DFT results

According to r2SCAN meta-GGA, ilmenite-type MgGeO3 [R-3] has a volume of the conventional unit cell (hexagonal axes) of 290.7 Å³ and a number of atoms in the cell of 30.
According to HSE06 hybrid DFT, B20 CoSi [P213] has a cell volume V of 82.87 Å³ and a number of formula units Z of 4.
According to DFT (PBE), Cl12MoPb2Pt [C2/m] has a unit cell volume (Z = 2) of 1015 Å³.
According to rVV10, Hf3ZrCl8 [Cm] has a unit cell volume (24 atoms) of 519.0 Å³.
According to r2SCAN meta-GGA, Au2Ni3PdZn2 [Fmmm] has a conventional cell volume (32 atoms) of 431.3 Å³.
At the DFT (PBEsol) level, GaGeHf4Si2 [P-6m2] shows a conventional cell volume of 154.1 Å³ and a number of formula units Z of 1.
At the DFT (PBEsol) level, Ca2O10SiSnTi2 [C2] shows a unit-cell volume of 393.8 Å³ and a number of formula units Z of 2.
According to PET-OMat-S (machine-learned potential), Lu2P3Zr [I4/mmm] has a unit cell volume of 241.4 Å³ and a number of formula units Z of 2.
At the r²SCAN+rVV10 level, ILaPo [Pmmn] shows a unit cell volume of 266.3 Å³, a number of atoms in the cell of 6 and a volume per atom of 44.38 Å³.
At the DFT (PBEsol) level, Ge2HfO8Si [P3] shows a unit cell volume (Z = 1) of 222.7 Å³.
According to DFT (PBE), CdCoO4Zn2 [Pm] has a volume of the unit cell of 106.8 Å³ and a number of formula units Z of 1.
At the DFT-LDA level, IrTa2 [I4/mcm] shows a volume of the conventional unit cell (Z = 4) of 202.4 Å³.
At the HSEsol level, chalcopyrite lithium indium telluride shows a volume of the unit cell of 518.4 Å³ and a number of formula units Z of 4.
At the PET-OMat-S (machine-learned potential) level, Al5CoNi3Ru [Amm2] shows a unit cell volume of 245.8 Å³ and a number of atoms in the cell of 20.
At the DFT (PBEsol) level, Co4Ge3La2Zn [P-4m2] shows a volume of the unit cell (10 atoms) of 162.6 Å³.
At the r2SCAN meta-GGA level, lithium cyanide [Pmmn] shows a conventional cell volume of 71.33 Å³ and a number of atoms in the cell of 6.
According to DFT (PBE), O6Pb2SnTi [Fm-3m] has a cell volume V of 530.4 Å³ and a number of formula units Z of 4.
At the DFT (PBEsol) level, Ca2CrO4 [I4/mmm] shows a volume of the unit cell of 160.0 Å³, a number of formula units Z of 2 and a volume per atom of 11.43 Å³.
According to SCAN, cubic lead zirconate has a unit-cell volume of 71.70 Å³, a number of formula units Z of 1 and a volume per atom of 14.34 Å³.
At the r2SCAN meta-GGA level, C8TaTi7 [Fm-3m] shows a unit cell volume (Z = 4) of 656.6 Å³.
At the HSE06 hybrid DFT level, plutonium monosilicide [Pnma] shows a volume of the conventional unit cell (8 atoms) of 180.9 Å³.
At the DFT-LDA level, face-centered cubic rhenium shows a cell volume V (4 atoms) of 57.59 Å³.
At the r2SCAN meta-GGA level, SiGe [P-6m2] shows a volume of the conventional unit cell of 85.23 Å³ and a number of atoms in the cell of 4.
According to PET-OMat-S (machine-learned potential), C2ScV [R-3m] has a cell volume (hexagonal axes) of 126.7 Å³ and a number of atoms in the cell of 12.